Computed values

Q: What does r²SCAN give for the 119Sn Mössbauer spectrum of NiAu2Sn4 in R-3m?
A: The mean isomer shift δ with respect to CaSnO3 or SnO2 is 2.29 mm/s.

Q: What does r²SCAN give for IrP2 in P21/c?
A: The E_f is -0.83 eV/atom.

Task: estimate the r²SCAN+rVV10 result for Cs5LiBi2 in P63/mmc.
Answer: Vzz(Li) -0.29 ×10²¹ V/m², η of the EFG at Li 0.00, size of the Li NMR quadrupolar coupling CQ 0.277 MHz, highest-frequency Li NQR line 0.138 MHz, Vzz(Bi) -0.50 ×10²¹ V/m² and η of the EFG at Bi 0.00

Q: What does r²SCAN give for the (213) face of CaLaAgSeS2 in Pnma?
A: The specific surface energy is 0.68 J/m2.

Task: estimate the r²SCAN+rVV10 result for TiTa2Se6 in C2/m.
Answer: calculated bandgap energy 0.00 eV

Q: What does GGA-PBEsol give for Ba2Ca2ZnCdS6 in Amm2?
A: The static dielectric constant is 13.4.

Q: What does r²SCAN give for Sc6RhBi2 in P-62m?
A: The bulk modulus K is 74 GPa.

Task: estimate the r²SCAN+rVV10 result for MgCd3S4 in P-43m (remark: without LO-TO splitting).
Answer: highest optical phonon frequency at Γ 339 cm⁻¹

Q: What does rVV10 give for SnIn4Te7 in P-3m1?
A: The bulk modulus K is 36 GPa.

Q: What does r²SCAN give for the (100) surface of LaSnO in P4/nmm (ending in LaSnO over LaSnO)?
A: The outward relaxation of surface La atoms relative to the slab center is -0.10 Å, the outward relaxation of surface Sn atoms relative to the slab center is -0.64 Å and the outward relaxation of surface O atoms relative to the slab center is 0.02 Å.

Q: What does r²SCAN+rVV10 give for Ba2BiTaS6 in C2/m?
A: The K is 68.1 GPa.

Task: estimate the vdW-DF2 result for Hf2ZrSe5S in Cm (remark: doubtful: it includes the strain energy of another functional's geometry).
Answer: E_f -1.39 eV/atom